Calculated properties

[linear response in r2SCAN] LiMg6B2 in P-6m2, spin-orbit: if heavy: r2SCAN electron-phonon coupling constant λ including any spin-orbit correction = 0.34